r2SCAN meta-GGA gives Ca4Ta2O9 (P6_3/m) a volume of the conventional unit cell of 416.0 Å³, a number of formula units Z of 2 and a volume per atom of 13.87 Å³.
MACE-MPA-0 (machine-learned potential) gives Ta2PtPd (Amm2) a conventional cell volume (Z = 2) of 133.7 Å³ and a volume per atom of 16.71 Å³.
r2SCAN meta-GGA predicts that RhPt2Al2 (Cmmm) has a conventional cell volume of 144.4 Å³ and a number of formula units Z of 2.
DFT (PBEsol) gives BaSrZn2SiGe (P3m1) a unit cell volume (6 atoms) of 148.9 Å³.
HSE06 hybrid DFT gives V2MoCrN4 (P-6m2) a conventional cell volume (Z = 1) of 68.76 Å³ and a volume per atom of 8.595 Å³.
r2SCAN meta-GGA gives Ca2Pt3Ga4Ge (P-4m2) a volume of the unit cell of 189.9 Å³, a number of formula units Z of 1 and a volume per atom of 18.99 Å³.
r2SCAN meta-GGA predicts that WMoMn2 (Fm-3m) has a cell volume V of 224.2 Å³ and a number of formula units Z of 4.
r2SCAN+rVV10 gives α-SnO (P4/nmm) a volume of the conventional unit cell of 68.68 Å³ and a number of atoms in the cell of 4.
HSE06 hybrid DFT gives NiMnO3 (Ibca) a unit cell volume of 770.4 Å³ and a number of atoms in the cell of 80.
DFT-LDA gives In3Ga4P2As5 (Cm) a volume of the unit cell of 662.7 Å³, a number of atoms in the cell of 28 and a volume per atom of 23.67 Å³.
DFT (PBEsol) predicts that CoAl5 (P-3m1) has a cell volume (6 atoms) of 88.39 Å³.
r2SCAN meta-GGA gives Sr4CaSi2 (Pnma) a unit cell volume of 969.9 Å³ and a number of atoms in the cell of 28.
vdW-DF-cx gives PdIn (Pm-3m) a cell volume of 34.42 Å³ and a number of atoms in the cell of 2.
DFT (PBE) gives rhombohedral BiFeO3 a unit cell volume (hexagonal axes) of 385.0 Å³ and a number of atoms in the cell of 30.
Stillinger-Weber (force field) gives Cd5HgTe6 (P3m1) a conventional cell volume of 407.2 Å³ and a number of atoms in the cell of 12.
DFT (PBE) gives hcp Ru a cell volume (2 atoms) of 27.49 Å³ and a volume per atom of 13.74 Å³.
BLYP gives In5AlN6 (Cm) a volume of the conventional unit cell (24 atoms) of 382.8 Å³.
DFT (PBEsol) predicts that YCoNiAs2 (P4/nmm) has a volume of the conventional unit cell (Z = 2) of 152.9 Å³.
SevenNet-0 (machine-learned potential) predicts that Cr2VAs2I2 (C2/m) has a unit-cell volume (14 atoms) of 324.3 Å³ and a volume per atom of 23.17 Å³.
DFT-LDA gives V4GaGe (P4/mmm) a volume of the unit cell of 77.98 Å³, a number of formula units Z of 1 and a volume per atom of 13.00 Å³.
DFT (PBEsol) gives Ni2GeSi (Pmm2) a cell volume V of 48.28 Å³ and a number of formula units Z of 1.
DFT (PBEsol) predicts that Ta2Nb3VC6 (P3m1) has a cell volume V of 127.6 Å³, a number of formula units Z of 1 and a volume per atom of 10.63 Å³.
r2SCAN meta-GGA predicts that V5CrSi2 (P-4m2) has a volume of the conventional unit cell (Z = 1) of 100.5 Å³ and a volume per atom of 12.56 Å³.
DFT (PBEsol) predicts that cubic TiO2 (Fm-3m) has a unit cell volume of 109.4 Å³ and a number of formula units Z of 4.